Simulation summary

monoclinic La2PtSn3 in Cm / r²SCAN / elastic stiffness constant C46 -15.0 GPa
monoclinic GeORb2SeTe in C2/m / r2SCAN+rVV10 / n(Se 4p) per atom summed over filled states 4.9 / centre of gravity of the occupied Se 4p states with respect to the top of the valence band -1.30 eV
orthorhombic La2MgO4 in Cmce, conduction electrons / r2SCAN + SOC / thermopower at 900 K for a doping level of 1e+18 cm⁻³ -641 uV/K / thermopower at 900 K for a doping level of 1e+19 cm⁻³ -443 uV/K / thermopower at 900 K for a doping level of 1e+20 cm⁻³ -248 uV/K / thermopower at 900 K for a doping level of 1e+21 cm⁻³ -81 uV/K
rhombohedral K2MgP2Rb2 in R-3m / r²SCAN / ΔHf -0.44 eV per atom
orthorhombic BaMg2O3 in Immm / GGA-PBEsol / lowest Γ-point phonon frequency excluding acoustic modes (imaginary reported as negative) 103.1 cm⁻¹ / orientationally averaged electronic relative permittivity εr,∞ 3.874 / orientationally averaged refractive index in the long-wavelength limit 1.968
orthorhombic GeTe3Ti in Pnma / r2SCAN+rVV10 / g(EF) 0.082 per eV per atom
monoclinic GeLa2Rh2 in C2/c / r²SCAN / Vzz(Ge) 2.21 ×10²¹ V/m² / germanium electric field gradient (EFG) asymmetry parameter 0.71 / magnitude of the Ge quadrupole coupling constant 10.5 MHz / highest-frequency Ge NQR line 1.67 MHz
orthorhombic CoGa2In in Cmcm / r²SCAN / bulk modulus K 102 GPa
bavsiite (BaO7Si2V) / r2SCAN+U / mean Bader atomic volume of barium 24.7 Å3 / mean Bader atomic volume of vanadium 7.8 Å3 / mean Bader atomic volume of silicon 2.7 Å3 / mean Bader atomic volume of oxygen 15.0 Å3
tetragonal S3SiY4 in I4/mmm / r²SCAN / ΔHf -2.00 eV per atom
orthorhombic Br2ClCsCu2 in Cmcm / r2SCAN + SOC / spin-splitting energy ΔE (VB) 0.00 meV / k-linear spin-splitting coefficient of the valence band 0.00 eV Å / SOC-induced conduction-band spin splitting 0.00 meV / spin-splitting strength α in the conduction band 0.00 eV Å
Hg4Te3Se in Pmn21 / HSE06 + SOC / relaxation-time-normalized electrical conductivity of the undoped crystal at 300 K 0.47 ×10¹⁸ per Ω m s / relaxation-time-normalized electrical conductivity of the undoped crystal at 600 K 1.4 ×10¹⁸ per Ω m s / relaxation-time-normalized electrical conductivity of the undoped crystal at 900 K 2.5 ×10¹⁸ per Ω m s